First-principles data

crystal; space group; case; method; median free path of the heat carriers [nm]; median group velocity of heat-carrying phonons [km/s]; median τph (heat carriers) [ps]
Sm₃TaO₇; No. 20; absolute temperature 300 K; DFT-r2SCAN; 41; 2.8; 15
orthorhombic silicon disulfide; No. 72; absolute temperature 300 K; r2SCAN+rVV10; 29; 6.6; 4.9
MnSeO4; Cmcm; at 300 K; r2SCAN+U; 18; 2.5; 6.5
Sr4SnSe5; I4; at 600 K; r2SCAN+rVV10; 12; 1.9; 4.7
pyrochlore Y₂Pt₂O₇; -; absolute temperature 600 K; DFT-r2SCAN; 80; 3.3; 25
ordered SrSe₀.₂₅S₀.₇₅; No. 12; absolute temperature 300 K; r2SCAN+rVV10; 45; 2.4; 17
BaIn₂Te₂Se₂; No. 66; absolute temperature 300 K; r2SCAN+rVV10; 26; 1.5; 18
hcp hafnium; -; absolute temperature 300 K; DFT-r2SCAN; 34; 1.7; 17
Sr₃SiP₄; No. 62; absolute temperature 300 K; DFT-r2SCAN; 38; 2.6; 10
lithium manganese phosphate; No. 63; absolute temperature 600 K; r2SCAN+U; 8.0; 3.4; 2.1
tin selenide; No. 87; absolute temperature 300 K; r2SCAN+rVV10; 17; 1.7; 9.0
Ba3PtS2; Immm; at 600 K; r2SCAN+rVV10; 17; 1.6; 11
ordered Sr₀.₅Ca₀.₅ZnF₄; No. 82; absolute temperature 300 K; DFT-r2SCAN; 6.2; 2.4; 2.4
SrAl₂Te₄; No. 125; absolute temperature 300 K; r2SCAN+rVV10; 24; 1.8; 14
Ag₂CoCr₂S₆; No. 12; absolute temperature 300 K; DFT-r2SCAN; 26; 3.0; 8.9
MgVO₂; No. 166; absolute temperature 600 K; r2SCAN+U; 13; 4.5; 2.4